First-principles data

Calculations on Y4PSe2 in R-3m with r²SCAN+rVV10 yield a ΔE_hull of 19 meV/atom, an atomisation energy per atom of 5.52 eV per atom, a DOS at E_F of 0.38 per eV per atom, a Sommerfeld parameter γ from the bare DOS at E_F of 6.30 mJ/(mol K²) and a mass density of 5.11 g/cm3.
With r²SCAN+rVV10, we obtain for TlBa3US6 in R-3c a phonon entropy at 50 K of 72 J/(mol K), a phonon entropy at 100 K of 176 J/(mol K), a phonon entropy at 200 K of 330 J/(mol K), a phonon entropy at 298 K of 432 J/(mol K), a phonon entropy at 600 K of 618 J/(mol K) and a phonon entropy at 1000 K of 758 J/(mol K).
Calculations on Sr2AlVO6 in Fm-3m with PBEsol yield a lowest zone-center optical phonon frequency (negative if imaginary) of 104.2 cm^-1, an isotropically averaged linear thermal expansion coefficient (TEC) at 300 K of 9.744 ppm/°C, a thermodynamic Grüneisen parameter γ_th at 300 K of 1.846, a C_p at 300 K of 196.1 J/(mol K), a standard entropy at 298.15 K of 189.7 J/(mol K) and a ⟨ε_∞⟩ of 6.312.
With r2SCAN, we obtain for Y2ScAu in Imm2 a ΔE_hull of 107 meV/atom, an atomisation energy per atom of 4.37 eV per atom, a DOS at E_F of 0.83 per eV per atom, a Sommerfeld parameter γ from the bare DOS at E_F of 7.80 mJ/(mol K²), a mass density of 6.70 g/cm3 and a formation energy per atom including spin-orbit coupling of -0.465 eV per atom.
Calculations on Ca2MnRuO6 in P21/c with r²SCAN+U yield a ΔE_hull of 0.0 meV/atom, a DOS at E_F of 0.12 per eV per atom, a Sommerfeld parameter γ from the bare DOS at E_F of 2.9 mJ/(mol K²) and a mass density of 4.96 g/cm3.
With PBEsol+DMFT, we obtain for Ba3La6Co2Cu in P-31m a Sommerfeld coefficient γ of 30.85 mJ/(mol K²).
With r2SCAN, we obtain for Y2Ir2Al in Immm a ΔE_hull of 0.0 meV/atom, an atomisation energy per atom of 6.21 eV per atom, a DOS at E_F of 0.46 per eV per atom, a Sommerfeld parameter γ from the bare DOS at E_F of 5.40 mJ/(mol K²), a mass density of 9.70 g/cm3 and a formation energy per atom including spin-orbit coupling of -0.986 eV per atom.
Calculations on B2AsSb in R3m with PET-OMAD-S (machine-learned potential) yield a lowest zone-center optical phonon frequency (negative if imaginary) of 103.2 cm^-1, an isotropically averaged linear thermal expansion coefficient (TEC) at 300 K of 4.489 ppm/°C, an in-plane (⊥ c) coefficient of linear thermal expansion at 300 K of 6.198 ppm/°C, a c-axis coefficient of thermal expansion (CTE) at 300 K of 1.072 ppm/°C, a thermodynamic Grüneisen parameter γ_th at 300 K of 0.788 and a C_p at 300 K of 73.36 J/(mol K).
Calculations on ZnAl2Se4 in Fd-3m with r²SCAN, harmonic yield a r2SCAN first phonon gap ω_top/ω_bottom (no gap = 1) of 1.06, a vibrational zero-point energy at the r²SCAN level of 34.7 meV/atom and a vibrational entropy S_vib at 298 K (r2SCAN) of 218.4 J/(mol K).
Calculations on CaIr2Si2 in I4/mmm with r2SCAN yield a ΔE_hull of 0.0 meV/atom, an atomisation energy per atom of 6.16 eV per atom, a DOS at E_F of 0.25 per eV per atom, a Sommerfeld parameter γ from the bare DOS at E_F of 3.00 mJ/(mol K²), a mass density of 9.58 g/cm3 and a formation energy per atom including spin-orbit coupling of -1.001 eV per atom.
With r2SCAN, we obtain for NiCu4 in R-3m a ΔE_hull of 14 meV/atom, an atomisation energy per atom of 4.03 eV per atom, a DOS at E_F of 0.40 per eV per atom, a Sommerfeld parameter γ from the bare DOS at E_F of 4.70 mJ/(mol K²) and a mass density of 9.28 g/cm3.
With r2SCAN, we obtain for BaMg8Zn4 in I4/mmm a ΔE_hull of 27 meV/atom, an atomisation energy per atom of 1.77 eV per atom, a DOS at E_F of 0.37 per eV per atom, a Sommerfeld parameter γ from the bare DOS at E_F of 11.4 mJ/(mol K²) and a mass density of 3.55 g/cm3.